Calculated properties

crystal, theory, remark, result
KYS₂(0001) with a GaS(0001) overlayer, r2SCAN+rVV10, -, work of interfacial separation 0.194 J/m2; d_min (film–substrate) 3.14 Å; interface dipole potential 1.79 eV
Mg₂Sn(111) with a Sc₂Si₂O₇(010) overlayer, r2SCAN+rVV10, -, work of interfacial separation 1.50 J/m2; d_min (film–substrate) 1.96 Å; interface dipole potential -1.02 eV
HgPo(100) with a TiH₂(112) overlayer, r2SCAN+rVV10, -, work of interfacial separation 1.41 J/m2; d_min (film–substrate) 2.82 Å; contact potential across the interface -1.37 eV
cubic CdS(110) with an AlB2-type YSi₂(101̄0) overlayer, r2SCAN+rVV10, this method failed a lab check: work of separation, work of interfacial separation 0.695 J/m2